Calculated properties

Task: estimate the r2SCAN meta-GGA result for LaIrAsO (P4/nmm).
Answer: unit cell volume (Z = 2) 145.3 Å³ and volume per atom 18.16 Å³

Q: What does SevenNet-0+D3(BJ) (machine-learned potential) give for Sc2Cl3Br3 (R3)?
A: The unit cell volume (hexagonal axes) is 660.2 Å³ and the number of formula units Z is 3.

Task: estimate the PET-OMAD-S (machine-learned potential) result for Cd5S3Se2 (R3m, No. 160).
Answer: unit cell volume (hexagonal axes) 781.5 Å³ and number of formula units Z 3

Q: What does r2SCAN+U give for La2MgNiO5 (lanthanum magnesium nickel oxide) (P2_1/m, No. 11)?
A: The unit cell volume (36 atoms) is 491.8 Å³.

Task: estimate the DFT (PBE) result for TaMnB4 (tantalum manganese boride) (Pmmm, No. 47).
Answer: unit cell volume (6 atoms) 51.51 Å³

Q: What does r2SCAN meta-GGA give for RbNi2F6 (rubidium nickel fluoride) (Fd-3m, No. 227)?
A: The unit cell volume is 1010 Å³ and the number of atoms in the cell is 72.

Task: estimate the r2SCAN meta-GGA result for ordered Ge0.125Si0.875 (Amm2, No. 38).
Answer: unit cell volume 326.4 Å³ and number of atoms in the cell 16

Task: estimate the rigid-ion Morse (force field) result for Sn2GeSiO8 (Imm2).
Answer: unit cell volume (24 atoms) 250.8 Å³

Task: estimate the PET-OMat-S (machine-learned potential) result for intermetallic Sc2GaZn (Fm-3m, No. 225).
Answer: unit cell volume (16 atoms) 300.7 Å³

Q: What does r2SCAN meta-GGA give for RbK2FeO4 (rubidium potassium iron oxide) (Fmm2, No. 42)?
A: The unit cell volume (Z = 4) is 574.7 Å³.

Task: estimate the r2SCAN+rVV10 result for sulvanite Cu3NbSe4 (P-43m).
Answer: unit cell volume 176.7 Å³, number of formula units Z 1 and volume per atom 22.09 Å³

Task: estimate the r2SCAN meta-GGA result for wurtzstannite copper cadmium germanium sulfide.
Answer: unit cell volume 316.3 Å³ and number of formula units Z 2

Q: What does r2SCAN meta-GGA give for intermetallic SrLa2Co (P-3m1, No. 164)?
A: The unit cell volume (4 atoms) is 146.4 Å³.

Q: What does GFN1-xTB (tight binding) give for MoSSe (P-6m2) (remark: doubtful: it relaxed to a cell whose proportions differ from the given one's by over 8%)?
A: The unit cell volume is 113.9 Å³ and the number of formula units Z is 2.

Q: What does r2SCAN+rVV10 give for Ba5Gd2Te4Se4 (Cmmm, No. 65)?
A: The unit cell volume (30 atoms) is 1129 Å³.

Task: estimate the r2SCAN+rVV10 result for λ-tantala.
Answer: unit cell volume (Z = 2) 171.1 Å³

Q: What does DFT (PBE) give for TaNbP2O10 (P4mm)?
A: The unit cell volume is 173.5 Å³, the number of atoms in the cell is 14 and the volume per atom is 12.39 Å³.

Task: estimate the r2SCAN+rVV10 result for β-digallium triselenide (Cc, No. 9).
Answer: unit cell volume (20 atoms) 492.4 Å³

Task: estimate the r2SCAN+rVV10 result for CuN3 (I41/amd).
Answer: unit cell volume (32 atoms) 364.2 Å³

Q: What does r2SCAN+rVV10 give for cubic cesium germanium tribromide?
A: The unit cell volume (5 atoms) is 165.8 Å³.

Task: estimate the SCAN result for scheelite-type SrMoO4 (I41/a).
Answer: unit cell volume (Z = 4) 345.8 Å³

Task: estimate the PBEsol+D3(BJ) result for AsS2 (P-3m1, No. 164).
Answer: unit cell volume (Z = 1) 54.47 Å³ and volume per atom 18.16 Å³

Q: What does PET-OMat-S (machine-learned potential) give for Ti2CuAl3 (P63/mmc)?
A: The unit cell volume is 184.2 Å³ and the number of atoms in the cell is 12.

Q: What does r2SCAN+rVV10 give for KTlC4 (potassium thallium carbide) (Cmmm, No. 65)?
A: The unit cell volume (Z = 4) is 439.9 Å³ and the volume per atom is 18.33 Å³.